monoclinic HfZr2S6 (space group C2/m, no. 12) | rVV10 (remark: doubtful) | electron effective mass: 0.67 m_e
hexagonal RbGe3NbO9 (space group P-6c2, no. 188) | r²SCAN | electron effective mass: 1.50 m_e
monoclinic Sr2IO5 (space group C2, no. 5) | r²SCAN | electron effective mass: 2.70 m_e
tetragonal CaLaON (space group P4/mmm, no. 123) | r²SCAN | electron effective mass: 0.40 m_e
monoclinic K2S2O5 (space group P21/m, no. 11) | r²SCAN | electron effective mass: 2.60 m_e
monoclinic Li2CdMoF8 (space group C2/m, no. 12) | r2SCAN+U | electron effective mass: 35.00 m_e
monoclinic K3Mg2PaO6 (space group C2/m, no. 12) | r²SCAN | electron effective mass: 29.00 m_e
monoclinic Li2HgSnSSe3 (space group Cm, no. 8) | optB88-vdW | electron effective mass: 0.15 m_e
rhombohedral UIBrF (space group R3m, no. 160) | r2SCAN+rVV10 | electron effective mass: 1.30 m_e
monoclinic CaMnTi(PO4)3 (space group Cc, no. 9) | r2SCAN+U | electron effective mass: 1.70 m_e
La6MoS12 (space group R-3) | r²SCAN (remark: doubtful) | electron effective mass: 1.14 m_e
triclinic La2RhRuO8 (space group P-1, no. 2) | r²SCAN | electron effective mass: 37.00 m_e